The Cl_S defect in orthorhombic iron disulfide (at the chemical potential limit most favorable to the defect) was studied in r²SCAN with HSE06 band edges, where its energy of formation for net charge +1 with the electron chemical potential at the VBM equals 0.87 eV, its energy of formation for net charge 0 with the electron chemical potential at the VBM equals 2.01 eV, its energy of formation for net charge -1 with the electron chemical potential at the VBM equals 3.74 eV, its energy of formation for net charge -2 with the electron chemical potential at the VBM equals 6.17 eV and its energy of formation for net charge -3 with the electron chemical potential at the VBM equals 8.73 eV.
Within r²SCAN+rVV10 with HSE06 band edges, S on Se's site in Bi4Se3S3 (Pmc21) (site 2a at 0 0.38 0.54, in the growth that favours it most) (remark: further charges may be stable) is found to have an energy of formation for net charge +2 with the electron chemical potential at the VBM of -0.76 eV and an energy of formation for net charge 0 with the electron chemical potential at the VBM of 0.00 eV.